DFT results

DFT-r2SCAN run on monoclinic Ga₄Sc₂La₃ (C2/m) finished: hyperbolic spectral bandwidth Δ(ħω) = 0.00 eV, mean imaginary dielectric constant ε₂ due to interband transitions at wavelengths of 800 to 2500 nm = 33